Calculated properties

compound & space group & method & calculated smallest direct gap [eV] \\
\hline
strontium scandate & Ama2, #40 & r²SCANh & 4.855 \\